First-principles data

Formula & Symmetry & Theory & Remark & Result \\
\hline
Bi1 O6 Sc1 W1 & P-31c & r2SCAN meta-GGA & - & formation energy relative to the convex hull 41 meV atom⁻¹; cohesive energy per atom 5.97 eV/atom; calculated density 7.41 g/cc; formation enthalpy with spin-orbit coupling -2.418 eV/atom \\
Cd1 Hg2 S4 Zn1 & P1 & MN15 & doubtful: it includes the strain energy of another functional's geometry & total energy with respect to the I-42m-ordered phase 6.213 meV atom⁻¹ \\
Cs3Rh2O6 & R-3 & r2SCAN meta-GGA & - & degree of transport spin polarisation -100 % \\
Ba3 Cr2 O9 W1 & P63/mmc & r²SCAN+U & without LO-TO splitting & maximum zone-center phonon frequency (no LO-TO splitting) 817 cm⁻¹ \\